Simulation summary

* LiCoUS3 (space group P2_1/m, no. 11): DFT-r2SCAN splitting between the top valence band and the next same-spin band 0.12 eV